Simulation summary

Compound & Space group & Method & N(E$_{F}$) [per eV per atom] \\
\hline
InAg$_{3}$Sr & Imma, No. 74 & r²SCAN & 0.54 \\